At the PET-OMat-S (machine-learned potential) level, NbTiWCo (P4mm) shows a unit-cell volume (4 atoms) of 61.17 Å³.

According to HSE06, As4 Ga2 Ge1 Zn1 (I-42m, tetragonal) has a cell volume V (16 atoms) of 365.6 Å³.

At the PET-OMat-S (machine-learned potential) level, Au1 In2 (Fm-3m, cubic) shows a unit cell volume of 293.6 Å³, a number of atoms in the cell of 12 and a volume per atom of 24.47 Å³.

At the r2SCAN level, Ir1 Sn3 (Cmce, orthorhombic) shows a unit cell volume (32 atoms) of 701.1 Å³ and a volume per atom of 21.91 Å³.

According to r²SCANh, iridarsenite (iridium diarsenide) (P2_1/c, monoclinic) has a unit cell volume of 209.3 Å³ and a number of atoms in the cell of 12.

At the r2SCAN level, Ni5 Sc1 (P6/mmm, hexagonal) shows a cell volume V (6 atoms) of 74.94 Å³.

According to HSE06, PtAu3 (Pmm2) has a cell volume V of 67.71 Å³ and a number of atoms in the cell of 4.

According to PET-OMat-S+D3(BJ) (machine-learned potential), Ga1 In3 Se3 Te1 (P3m1, trigonal) has a unit cell volume (16 atoms) of 473.5 Å³.

At the r2SCAN level, LaSi4Ge (Cm) shows a conventional cell volume (12 atoms) of 230.5 Å³.

At the PET-MAD-S 1.6 (machine-learned potential) level, Hf1 O8 Zr3 (I-42m, tetragonal) shows a cell volume V (24 atoms) of 270.0 Å³.

According to PBE, Cd3Mg5S8 (P3m1) has a volume of the unit cell of 390.9 Å³, a number of formula units Z of 1 and a volume per atom of 24.43 Å³.

According to r²SCAN+rVV10, Cr1 In1 S5 Zn2 (P2_1/c, monoclinic) has a unit cell volume of 1490 Å³ and a number of atoms in the cell of 72.

According to r²SCAN+rVV10, Au2 O5 Pt1 Zr1 (Pmn2_1, orthorhombic) has a volume of the unit cell (72 atoms) of 986.4 Å³ and a volume per atom of 13.70 Å³.

According to HSE06, Al1 In1 O3 (P6_3/mmc, hexagonal) has a cell volume (10 atoms) of 108.2 Å³.

According to PET-OMat-S (machine-learned potential), Al6 Si1 (C2/m, monoclinic) has a cell volume of 226.1 Å³, a number of formula units Z of 2 and a volume per atom of 16.15 Å³.

According to PET-OMAD-S (machine-learned potential), Cd5 S1 Te4 (I-4m2, tetragonal) has a cell volume (20 atoms) of 642.8 Å³.

According to r2SCAN, Al1 Si1 W6 (Pm-3, cubic) has a cell volume (8 atoms) of 120.7 Å³ and a volume per atom of 15.09 Å³.

According to PET-OMAD-S (machine-learned potential), C1 Si9 (I-4, tetragonal) has a volume of the unit cell of 350.5 Å³, a number of formula units Z of 2 and a volume per atom of 17.53 Å³.

According to revPBE+D3(BJ), C1 Cl2 N2 Sr2 (C2/m, monoclinic) has a cell volume V (14 atoms) of 299.7 Å³.

According to r²SCAN+rVV10, Br3 Ge1 Li1 (R-3, rhombohedral) has a unit-cell volume (hexagonal axes) of 796.2 Å³ and a number of formula units Z of 6.

According to r2SCAN, InGa2Al3P6 (P3m1) has a unit-cell volume of 255.4 Å³ and a number of atoms in the cell of 12.

According to r2SCAN, GdIrSi3 (I4mm) has a unit cell volume (10 atoms) of 172.0 Å³.

At the PBE+U level, Gd2Fe17C (C2/m) shows a unit cell volume (40 atoms) of 527.2 Å³ and a volume per atom of 13.18 Å³.

According to r2SCAN, Mg1 S3 Zr1 (P1, triclinic) has a unit-cell volume of 219.4 Å³ and a number of atoms in the cell of 10.